- Li4AuCu3 [Pmm2]: PET-OMat-S (machine-learned potential) ΔEf -0.1 eV atom⁻¹
- SnSiGe2 [Amm2], neutral Sn-site vacancy (V_Sn) (next to 4 Ge), 32-atom simulation cell: r²SCAN (remark: doubtful: the cell, or its vacuum, may be too small for this result) average displacement of first-nearest-neighbor atoms away from the defect site 0.179 Å, maximum host-atom displacement Δr_max 0.772 Å
- SrIn2S4 [Fddd], In-site vacancy (V_In), Wyckoff site 32h, x = 0.09, y = 0, z = 0.95, growth conditions giving the lowest defect formation energy: r2SCAN+rVV10 with HSE06 band edges (remark: further charges may be stable) defect formation energy with EF halfway between the VBM and CBM 2.20 eV
- Th4N2As2SO [C222]: HSE06 theoretical band-gap energy 1.0 eV
- Li2ZnGeS4 [I-42m]: HSE06 (remark: doubtful) electron effective mass m* 0.29 m0
- spinel ZnCr2S4 [Fd-3m]: r²SCAN (remark: without LO-TO splitting) ω_max(Γ) 386 cm-1
- Ba2V5O8(PO4)4 [Cm]: r2SCAN+U spontaneous magnetization 0.023 T
- C6H6KLiO7 [P-1]: r2SCAN+rVV10 ΔEf -1.0 eV atom⁻¹
- Zr3V2CN4 [P3m1]: optB86b-vdW total magnetic moment per atom 0.1 Bohr magnetons per atom
- K2SrCr2O8 [R-3m], electron carriers: HSE06 + spin-orbit coupling maximum PF/τ at 300 K 14 ×10¹⁰ W/(m K² s), maximum PF/τ at 600 K 17 ×10¹⁰ W/(m K² s), maximum PF/τ at 900 K 16 ×10¹⁰ W/(m K² s)
- Ca5Mn4O9 [Cm]: r2SCAN+U centroid of the Ca-projected phonon DOS 255 cm-1, centroid of the Mn-projected phonon DOS 167 cm-1, centroid of the O-projected phonon DOS 350 cm-1
- Sc3Y2GaN6 [P-6m2]: PBEsol theoretical band-gap energy 1.1 eV
- Sc6AsO12 [R-3], (21-34) surface plane, terminated by ScO3 over Sc4AsO6: r²SCAN surface energy γ 1.0 J/m^2
- Sr2NiTeO6 [P21/c]: r2SCAN+U rms atomic displacement of strontium per Cartesian direction at 298 K 0.082 Å, rms atomic displacement of nickel per Cartesian direction at 298 K 0.067 Å, rms atomic displacement of tellurium per Cartesian direction at 298 K 0.053 Å, rms atomic displacement of oxygen per Cartesian direction at 298 K 0.092 Å
- Mg3Zr2TiN6 [C2/m], free holes: HSE06 + spin-orbit coupling maximum PF/τ at 300 K 16 ×10¹⁰ W/(m K² s), maximum PF/τ at 600 K 47 ×10¹⁰ W/(m K² s), maximum PF/τ at 900 K 76 ×10¹⁰ W/(m K² s)
- SnCl4 [P21/c]: r2SCAN+rVV10 ΔE_hull 0.0 meV atom⁻¹, cohesion energy 2.93 eV atom⁻¹, ρ_calc 2.90 g/cm3, SOC-corrected formation energy -1.180 eV atom⁻¹